First-principles data

According to r²SCAN, W3Mo13 intermetallic in Amm2 has a unit-cell volume of 501.8 Å³, a number of formula units Z of 2 and a volume per atom of 15.68 Å³.